AgCu$_2$PTe$_4$ [I$\bar{4}$2m]; GGA-PBEsol; conventional cell volume (16 atoms) 420.3 Å³
trititanium tetranitride [R$\bar{3}$m]; GGA-PBEsol; unit cell volume (hexagonal axes, 21 atoms) 203.4 Å³